Calculated properties

rhombohedral AlInSi2S6 in R3 by derived from the RPA on formation and cohesion (on r2SCAN's orbitals) → RPA formation energy per S atom -1.40 eV